DFT results

Compound; Space group; System; Method; Remark; Result
Sr14CaMg; P4/mmm; neutral Sr-site vacancy (V_Sr) (site 4 of 5), 32-atom cell; HSE; -; mean density of states in a window of roughly ±0.4 eV centred on EF 1.065 states/eV per atom
Mg2Hf2AsP3; Pm; -; r²SCAN; -; "mean density of states in a window of roughly ±0.4 eV centred on EF 0.137 states/eV per atom; highest Γ-point phonon frequency of the simulation cell 332.4 cm⁻¹; alloy formation enthalpy from the R-3m parent compounds MgHfAs2 and MgHfP2 3.526 meV/atom"
AgAuIn4; P-6m2; -; BEEF-vdW; doubtful; mean density of states in a window of roughly ±0.4 eV centred on EF 0.319 states/eV per atom
Ti2NbMo3N6; R3; N-site B (B_N) (site 1 of 2), 1 in 24; GGA-PBEsol; -; mean density of states in a window of roughly ±0.4 eV centred on EF 0.328 states/eV per atom
MgCu2SnTe4; P-42m; -; v2-sregTM; -; mean density of states in a window of roughly ±0.4 eV centred on EF 0.220 states/eV per atom
BaGa4; I4/mmm; Ga-site Ge (Ge_Ga) (4-fold site), 1 in 20; GGA-PBEsol; -; mean density of states in a window of roughly ±0.4 eV centred on EF 0.270 states/eV per atom
LaCu6Si2; P4/mmm; -; r2SCAN+SOC; -; mean density of states in a window of roughly ±0.4 eV centred on EF 0.352 states/eV per atom
Al3SbTe2; I4/mmm; -; SCAN; -; mean density of states in a window of roughly ±0.4 eV centred on EF 0.288 states/eV per atom